Simulation summary

Crystal & Space group & Functional & Result \\
\hline
Ba2V3HP6O22 & P-1 & HSE06 & max. abs. magnetic moment per V atom (within atomic spheres) 1.54 μB \\
CoSc2IrO8 & Cmmm, no. 65 & HSE06 & max. abs. magnetic moment per Co atom (within atomic spheres) 2.91 μB; max. abs. magnetic moment per Ir atom (within atomic spheres) 0.70 μB; max. abs. magnetic moment per O atom (within atomic spheres) 0.15 μB \\
O3-lithium titanium disulfide & - & HSE06 & max. abs. magnetic moment per Ti atom (within atomic spheres) 0.79 μB \\
Ca9Y3Co4O24 & P1, no. 1 & HSE06 & max. abs. magnetic moment per Co atom (within atomic spheres) 1.75 μB; max. abs. magnetic moment per O atom (within atomic spheres) 0.48 μB \\
CsCdPdF6 & Imma, no. 74 & HSE06 & max. abs. magnetic moment per Pd atom (within atomic spheres) 0.56 μB \\
NaSr2OsO6 & P21/c & HSE06 & max. abs. magnetic moment per Os atom (within atomic spheres) 0.43 μB \\
CeSnOS2 & P4/nmm, no. 129 & HSE06 & max. abs. magnetic moment per Ce atom (within atomic spheres) 0.68 μB \\
NaSrRu2O8 & I-4, no. 82 & HSE06 & max. abs. magnetic moment per Ru atom (within atomic spheres) 0.76 μB; max. abs. magnetic moment per O atom (within atomic spheres) 0.15 μB \\
RbScVCl6 & P-31c & HSE06 & max. abs. magnetic moment per V atom (within atomic spheres) 2.50 μB \\
NaFe(SeO4)2 & C2/m, no. 12 & HSE06 & max. abs. magnetic moment per Fe atom (within atomic spheres) 4.07 μB \\
clinopyroxene SrCoGe2O6 & - & HSE06 & max. abs. magnetic moment per Co atom (within atomic spheres) 2.65 μB \\
Li2CuPa2S6 & C2/m, no. 12 & HSE06 & max. abs. magnetic moment per Pa atom (within atomic spheres) 0.41 μB \\
FrFe2Cl6 & C2, no. 5 & HSE06 & max. abs. magnetic moment per Fe atom (within atomic spheres) 3.91 μB; max. abs. magnetic moment per Cl atom (within atomic spheres) 0.17 μB \\
Gd2CrSbO7 & Imma, no. 74 & HSE06 & max. abs. magnetic moment per Gd atom (within atomic spheres) 6.86 μB; max. abs. magnetic moment per Cr atom (within atomic spheres) 2.51 μB \\
BaMgF6 & C2/m, no. 12 & HSE06 & max. abs. magnetic moment per F atom (within atomic spheres) 0.48 μB \\
NiAuO2 & P63/mmc & HSE06 & max. abs. magnetic moment per Ni atom (within atomic spheres) 1.41 μB; max. abs. magnetic moment per Au atom (within atomic spheres) 0.17 μB \\